First-principles data

Q: What does r2SCAN give for NaBa3Nd3Si6O20 in Ama2?
A: The Na-site Vzz is -0.78 ×10²¹ V/m², the asymmetry parameter η of the Na EFG tensor is 0.75, the magnitude of CQ(Na) is 1.96 MHz and the highest ν_NQR(Na) is 1.07 MHz.

Task: estimate the r2SCAN shifted to the HSE06 gap result for NaGdCr2O8 in I-4m2, tetragonal.
Answer: direct absorption edge (α = 1 μm⁻¹) 3.71 eV, calculated energy difference ΔE (absorption onset minus band gap) 0.20 eV, direct absorption edge (α = 10 μm⁻¹) 4.14 eV, direct absorption coefficient at 589 nm 0.00 per μm and limiting efficiency of a 0.5-micrometre-thick solar cell based on the direct absorption spectrum 0.5 %